DFT results

r2SCAN gives ScNi2Al3 in P6/mmm, no. 191 a DOS at EF of 0.40 per eV per atom.

r2SCAN gives ordered SrCu2Sb1.5As0.5 in P-4m2, no. 115 a DOS at EF of 0.31 per eV per atom.

r2SCAN+rVV10 predicts that Nb3S4 in P-3m1, no. 164 has a DOS at EF of 0.30 per eV per atom.

r2SCAN gives Zr6CoPt2 in Amm2, no. 38 a DOS at EF of 0.87 per eV per atom.

r2SCAN predicts that Y4Mg3Cu2 in C2/m, no. 12 has a DOS at EF of 0.67 per eV per atom.

r2SCAN gives La2NiPdN in P4/mmm a DOS at EF of 0.63 per eV per atom.

r2SCAN predicts that PrRu2Si2 in I4/mmm has a DOS at EF of 0.41 per eV per atom.

r2SCAN predicts that Cu6AlGe in Pmm2 has a DOS at EF of 0.28 per eV per atom.